compound; space group; theory; cell volume [Å³]; number of atoms in the cell
cubic Kr; Fm-3m, cubic; HSE06+D3; 218.2; 4